r2SCAN+rVV10 run on C14H22CoN4O10 [P-1] finished: average volume per atom = 8.7 Å³ per atom